{"formula": "Mo2 W1", "sg": "P4/mmm, #123", "case": "constrained to the TaMo₂ lattice", "xc": "PBEsol", "phonon-limited basal-plane resistivity at room temperature [μΩ-cm]": 6.805, "ρph(300 K) along c [μΩ-cm]": 7.218, "λep": 0.393, "mean free path of electrons at room temperature [nm]": 11.82}
{"formula": "Mo1 N2 Zn1", "sg": "P6₃/mmc, #194", "case": "(0001) biaxial strain, ε = -0.5%", "xc": "AM05", "E_strain [meV/atom]": 1.057, "⟨σ∥⟩ (tension positive) [GPa]": -3.324}
{"formula": "Bi1 La1 O3", "sg": "R3c, #161", "xc": "r2SCAN", "NLO coefficient d_powder [pm/V]": 6.21, "largest second-harmonic generation d coefficient for all-parallel polarisations [pm/V]": 8.20, "Miller's rule coefficient Δ [pm/V]": 0.091}
{"formula": "B1 Cr3 O6", "sg": "Pnma, #62", "xc": "r2SCAN+U", "a-axis hole effective mass [m₀]": 13, "hole effective mass along [001] [m₀]": 38, "hole mass along the b-axis [m₀]": 42}
{"formula": "O8 Sn3 Ti1", "sg": "Immm, #71", "case": "O vacancy (V_O), lattice site 8m, reduced coordinates (0.24, 0, 0.19)", "xc": "DD-RSH-CAM", "remark": "further charges may be stable", "(2+/0) level relative to the valence band maximum [eV]": 3.56, "(2+/0) level's depth below the conduction band minimum [eV]": 1.36}
{"formula": "Zr(101̄0) deposited on Ba₄As₂O(001)", "xc": "r2SCAN+rVV10", "remark": "this method failed a lab check: work of separation", "work of separation [J m-2]": 1.64}
{"formula": "Bi1 Br1 O2 Pb1", "sg": "Cmcm, #63", "xc": "HSE06", "calculated Eg^dir [eV]": 3.15, "calculated Eg^SOC [eV]": 2.68, "calculated smallest direct gap including spin–orbit coupling (SOC) [eV]": 2.98, "measured": "Bi1 Br1 O2 Pb1 (I4/mmm): band gap 2.47 eV; Bi1 Br1 O2 Pb1 (anti-ThCr2Si2 type): band gap 2.47 eV"}
{"formula": "Ag1 Co1 Ga4 Sc2", "sg": "Amm2, #38", "xc": "r2SCAN", "density of states at the Fermi energy [per eV per atom]": 0.42}